Calculated properties

## Sc5Bi4Te [I4/m]
r2SCAN+rVV10 results
total spin moment: 0.00 μB per formula unit